DFT results

Calculations on Li incorporated on the Mg sublattice (Li_Mg) in ZnMgSeS [P3m1] with derived from HSE06, and from the study of a defect (r2SCAN, against HSE06's band edges, with one trapped carrier's self-interaction removed) yield a distance of the dopant's acceptor level from the nearer band edge of 0.49 eV.